Computed values

[r²SCAN shifted to the HSE06 gap] Be₂BaAsP [I4mm, no. 107]: refractive index at 589 nm (across c) = 3.11, refractive index at 589 nm (along c) = 3.44
[r²SCAN+rVV10 shifted to the HSE06 gap] C₁₅H₁₀ClN₃O₅ [P-1, no. 2]: refractive index at 589 nm (at 49° from b) = 1.61, refractive index at 589 nm (at 40° from a) = 2.14, refractive index at 589 nm (at 25° from c) = 2.40
[r²SCAN+rVV10 shifted to the HSE06 gap] Cd₃Rb₂Cl₈ [C2/m, no. 12]: refractive index at 589 nm (along a) = 1.70, refractive index at 589 nm (perpendicular to the ab plane) = 1.71, refractive index at 589 nm (along b) = 1.71
[r²SCAN+rVV10 shifted to the HSE06 gap] ThSrNa₂S₄ [P2/m, no. 10]: refractive index at 589 nm (at 40° from a) = 2.19, refractive index at 589 nm (along b) = 2.30, refractive index at 589 nm (at 20° from c) = 2.32